DFT results

With r2SCAN, we obtain for Ca2RhTaO6 (P21/c) a V/N of 11.7 Å3/atom.
Calculations on AuInO2 (P63/mmc) with PBEsol yield a formation enthalpy of -1.04 eV/atom.